orthorhombic InGaAl₃P₅(100) slab (#44), 7.8-Å-thick slab by HSE06 hybrid DFT -> surface ionisation energy 6.0 eV
tetragonal AgIn₃P₂Se₂(114) slab (#115), top layer AgIn₃P₂Se₂, then AgIn₃P₂Se₂, from the bulk band edges by r2SCAN+rVV10 -> surface ionisation energy 5.3 eV
trigonal CaIr₂P₂(10-11) slab (#154), top layer P, then Ir, from the bulk band edges by HSE06 hybrid DFT -> surface ionisation energy 4.8 eV
tetragonal Tl₂ZnF₄(001) slab (#139), 20.7-Å-thick slab by DFT (PBEsol) -> surface ionisation energy 6.0 eV